Within DFT (r2SCAN), SrZnSn₅ (Pbam) is found to have a calculated density of 5.74 g/cm3, a formation energy with respect to competing phases of 21 meV per atom, an E_coh of 3.05 eV per atom and a total DOS at the Fermi energy of 0.03 per eV per atom. Within DFT (r2SCAN), Rb₂NaAgTiSe₄ (C222) (at 4 GPa) is found to have a lowest ω_opt(Γ) (< 0 if imaginary) of 18.48 cm^-1, an average ε_∞ of 4.773 and a mean long-wavelength refractive index of 2.185. Within DFT (LDA), BaNi₄InO₇ (F4̄3m) (up-up-down-down spin configuration) is found to have a largest single-site spin moment (m_max) of 1.005 μ_B. a film of wurtzite-derived Zn₂PN₃(100) on B3 AlSb(110) was studied in r2SCAN+rVV10, where its separation work equals 0.87 J m-2, its smallest cross-interface atomic separation equals 1.86 Å and its interfacial dipole shift equals -0.57 eV. A Si-on-P antisite in chalcopyrite-type BeSiP₂ was studied in hybrid DFT (HSE06), where its (0/-) level relative to the valence band maximum equals 0.79 eV and its (0/-) level's depth below the conduction band minimum equals 1.08 eV. Ba₃Ag₄Sn₄ (114) (Immm) was studied in DFT (r2SCAN), where its surface formation energy equals 0.60 J m-2. Within optPBE-vdW, VPd (Pmma) (+0.75% uniaxial strain along [100]) is found to have a lowest ω_opt(Γ) (< 0 if imaginary) of 47.30 cm^-1. NiRu3As8 (P2/m) was studied in DFT (r2SCAN), where its CIE L* equals 73, its a* equals -1, its CIELAB b* equals -1 and its C* value in CIELAB color space equals 1. NaBaAg (Cmcm) was studied in DFT (r2SCAN), where its calculated density equals 3.93 g/cm3, its formation energy with respect to competing phases equals 7 meV per atom, its E_coh equals 2.16 eV per atom and its total DOS at the Fermi energy equals 0.74 per eV per atom. MgZn₃S₂Te₂ (C2) was studied in HISS, where its lowest ω_opt(Γ) (< 0 if imaginary) equals 72.81 cm^-1. MgF₂ (Imma) was studied in DFT (r2SCAN), where its bulk modulus B equals 54 GPa. When MgF2 (TiO2 type, P42/mnm) is measured, the bulk modulus is 101 GPa. Within DFT (r2SCAN), Na₄Pm₃ErS₈ (R3̄m) is found to have an average electron effective mass of 0.65 m0. Within DFT (r2SCAN), Ni₄PdN (C2/c) is found to have a CIE L* of 80, an a* of 1, a CIELAB b* of 4 and a C* value in CIELAB color space of 4. BaRh₂Sb (101̄0) (R3̄m) (7.8 Å thick layer) was studied in DFT (r2SCAN), where its electron work function equals 3.09 eV. Within DFT (r2SCAN), ZnInRhO₄ (Imma) (T = 300 K) is found to have a lattice contribution to the thermal conductivity of 22 W/m-K, a lattice thermal conductivity κ_pure of isotopically pure material of 22 W/m-K, a κ_lat (grain size 100 nm) of 9.6 W/m-K, a phononic thermal diffusivity of 8.0 mm²/s, a heat capacity at constant volume (C_v) of 2.70 MJ/(m³ K) and an anharmonic phonon linewidth as a percentage of phonon frequency (weighted by heat capacity) of 0.81. C20H22N4O6 (P-1) was studied in hybrid DFT (HSE06), where its calculated band gap equals 3.29 eV. Within hybrid DFT (HSE06), TlCuO (P41) is found to have a calculated band gap of 1.46 eV. Within r2SCAN+rVV10, Rb₃Ac₂USe₆ (C2/m) is found to have an effective density of states in the valence band at 300 K of 1.4e+21 per cm³, an E(VB) − E(VB−1) in the spin channel of the valence-band maximum of 0.00 eV and a separation of the valence-band edges of the two spin channels of 2.24 eV. Within r2SCAN+U+rVV10, Cs₂AgMoCl₆ (R3̄m) is found to have a hull distance of 0.0 meV per atom and a calculated density of 4.02 g/cm3. Within DFT (r2SCAN), ZnCrO₄ (Cmcm) is found to have a shear modulus of 43 GPa and a Young's modulus of elasticity of 109 GPa. Within DFT (r2SCAN), Ac (Fm3̄m) is found to have a density of states at the Fermi level with spin-orbit coupling of 1.78 per eV per atom. Within HSE06 + SOC, HgAsP (P3m1) is found to have a carrier concentration n = p in the undoped material at 300 K of 2.1e+14 per cm³, a carrier concentration n = p in the undoped material at 600 K of 2e+17 per cm³ and a carrier concentration n = p in the undoped material at 900 K of 2.5e+18 per cm³. Within DFT (r2SCAN), Ni₂MnGe (P4/mmm) is found to have a bare plasma frequency ω_pl of 3.66 eV, an RMS Fermi velocity of 3.77 ×10⁵ m/s, an interconnect figure of merit ρλ of 15.5 ×10⁻¹⁶ Ω m², a plasma frequency along the direction where it is lowest of 2.62 eV, a largest principal plasma frequency of 5.13 eV and a ρλ product along the best axis of 8.53 ×10⁻¹⁶ Ω m². BaTb₂PdO₅ (Pnma) was studied in DFT (r2SCAN), where its bulk modulus B equals 121 GPa.